Calculated properties

calcium magnesium telluride (Ca3MgTe4) (Cmmm) by r²SCAN+rVV10 => net magnetic moment 0.00 μB per formula unit
Ba7Ti20IrO36 (P1) by r²SCAN+U (remark: the magnetic order is undecided) => magnetic moment per formula unit 1.00 μB
D022 NbAl3 (I4/mmm) by r2SCAN meta-GGA => magnetic moment per formula unit 0.00 μB
tantalum vanadium sulfide (TaV2S6) (R-3) by DFT-LDA (remark: another spin order may be lower) => total magnetic moment 1.47 μB/formula unit
NaLiPo (P4/nmm) by r²SCAN+rVV10 => net magnetic moment 0.00 μB/formula unit
B3 beryllium telluride by r2SCAN meta-GGA => magnetic moment 0.00 μB per formula unit
silver manganese oxide (AgMnO3) (R-3) by r2SCAN meta-GGA => magnetic moment 2.0 μB/formula unit
calcium iridium tantalum oxide (Ca2IrTaO6) (P21/c) by DFT (PBEsol) => magnetic moment per formula unit 0.00 μB
Cu5MgGe2O8 (C2/m) by r2SCAN meta-GGA (remark: the magnetic order is undecided) => net magnetisation per formula unit 1.00 μB
niobium molybdenum silicide (NbMo4Si3) (I4/mcm) by r2SCAN meta-GGA => magnetic moment 0.00 μB/formula unit
Y6FeSn2 intermetallic (P-62m) by DFT (PBEsol) => magnetic moment 0.34 μB per formula unit
Co6PdNi intermetallic (Pm) by LAK (remark: another spin order may be lower) => magnetic moment 12.40 μB/formula unit
lithium ruthenium bromide (Li2RuBr6) (R-3) by r²SCAN+rVV10 (remark: another spin order may be lower) => total magnetic moment per formula unit 2.00 μB
Sr2Au2Sn intermetallic (Immm) by r²SCAN+rVV10 => total spin moment 0.00 μB per formula unit
CsAg3O2 (P-3m1) by r2SCAN meta-GGA => magnetic moment 0.00 μB/formula unit
BaFe2GeSe6 (P-1) by r2SCAN meta-GGA => magnetic moment 0.00 μB per formula unit